Q: What does r²SCAN give for tetragonal FeCo₃ intermetallic (No. 123)?
A: The thermal expansion at 300 K (a) is 8.9 ppm/K, the thermal expansion at 300 K (b) is 8.9 ppm/K and the thermal expansion at 300 K (c) is 6.8 ppm/K.